Simulation summary

GeS [Cmcm] by r2SCAN+rVV10 shifted to the HSE06 gap -> refractive index along the a axis at 589 nm 7.73, real part of the refractive index for E ∥ b at 589 nm 3.94, refractive index for 589 nm light polarised parallel to the c-axis 7.05 [expt.: GeS (Pnma): refractive index = 3.267 (at 589 nm), refractive index = 3.5 (single crystal, 298 K, zero-frequency limit, electronic part only)]
silver tantalum oxide (AgTa3O8) [Ibam] by r2SCAN shifted to the HSE06 gap -> refractive index along the a axis at 589 nm 2.37, real part of the refractive index for E ∥ b at 589 nm 2.34, refractive index for 589 nm light polarised parallel to the c-axis 2.27